Computed values

At the r2SCAN level, CaRhGa (P4/nmm) shows a conventional cell volume (6 atoms) of 126.2 Å³.

At the PBEsol level, B1 PbSe shows a cell volume (Z = 4) of 226.8 Å³.